- InScGe2O7 (space group C2): MACE-MPA-0+D3(BJ) (machine-learned potential) volume of the conventional unit cell 284.8 Å³, number of atoms in the cell 22
- La4MgZn3 (space group No. 47): r2SCAN meta-GGA volume of the conventional unit cell 220.2 Å³, number of formula units Z 1, volume per atom 27.52 Å³
- ordered In0.5Ga0.5P (space group No. 38): r2SCAN meta-GGA volume of the conventional unit cell 731.9 Å³, number of atoms in the cell 32
- Rb3Ru2Cl9 (space group P63/mmc): r2SCAN+rVV10 volume of the conventional unit cell 710.9 Å³, number of atoms in the cell 28, volume per atom 25.39 Å³
- RhPt2Ge4 (space group No. 12): r2SCAN meta-GGA volume of the conventional unit cell (14 atoms) 235.5 Å³
- SrPdIn4 (space group No. 63): r2SCAN meta-GGA volume of the conventional unit cell (24 atoms) 592.3 Å³
- Au3BiS4 (space group I-42m): MS1 volume of the conventional unit cell 386.2 Å³, number of formula units Z 2
- SbH4I (space group No. 129): vdW-DF3-opt2 volume of the conventional unit cell 202.3 Å³, number of atoms in the cell 12, volume per atom 16.86 Å³
- HfRh4In3 (space group No. 139): r2SCAN meta-GGA volume of the conventional unit cell (Z = 2) 264.8 Å³
- Al3GaP4 (space group P-43m): GFN1-xTB (tight binding) volume of the conventional unit cell 173.2 Å³, number of formula units Z 1, volume per atom 21.65 Å³
- W7Ta (space group No. 200): PET-OMAD-S (machine-learned potential) volume of the conventional unit cell 129.5 Å³, number of atoms in the cell 8, volume per atom 16.18 Å³
- Ag2Sb2SeS5 (space group Cm): MACE-MPA-0 (machine-learned potential) volume of the conventional unit cell 458.3 Å³, number of formula units Z 2, volume per atom 22.92 Å³
- Cs4AuCuAs2 (space group C2/m): r2SCAN meta-GGA volume of the conventional unit cell 573.6 Å³, number of formula units Z 2
- Sn4Ge2SeTe5 (space group No. 156): DFT (PBE) volume of the conventional unit cell 366.2 Å³, number of atoms in the cell 12
- InAlO3 (space group No. 161): DFT (PBE) volume of the conventional unit cell (hexagonal axes) 317.0 Å³, number of formula units Z 6
- samarium triiodide (space group No. 148): r2SCAN+rVV10 volume of the conventional unit cell (hexagonal axes) 1060 Å³, number of atoms in the cell 24, volume per atom 44.18 Å³
- Fr2Pd3Te4 (space group No. 69): r2SCAN meta-GGA volume of the conventional unit cell 1278 Å³, number of atoms in the cell 36, volume per atom 35.49 Å³
- SrPbGeO4 (space group P212121): DFT (PBE) volume of the conventional unit cell 456.2 Å³, number of atoms in the cell 28, volume per atom 16.29 Å³
- CsLaSe2O8 (space group No. 164): BEEF-vdW volume of the conventional unit cell (12 atoms) 276.1 Å³, volume per atom 23.00 Å³
- Ba3Sr3B2P2O6 (space group No. 187): MS-PBEl volume of the conventional unit cell 341.2 Å³, number of formula units Z 1
- Ge2SiC (space group Cm): DFT (PBEsol) volume of the conventional unit cell 275.9 Å³, number of atoms in the cell 16
- ordered CdS0.8Te0.2 (space group No. 160): SCAN+rVV10 volume of the conventional unit cell (hexagonal axes, 30 atoms) 800.8 Å³, volume per atom 26.69 Å³
- HfS2Cl2 (space group P-1): PET-MAD-S 1.6+D3(BJ) (machine-learned potential) volume of the conventional unit cell 233.2 Å³, number of atoms in the cell 10
- AgCu2Sn2 (space group No. 187): PET-MAD-S 1.6 (machine-learned potential) volume of the conventional unit cell 96.77 Å³, number of formula units Z 1